At the hybrid DFT (HSE06) level, CsNiNbO2F4 (C2, no. 5) shows a computed min. direct gap of 4.58 eV.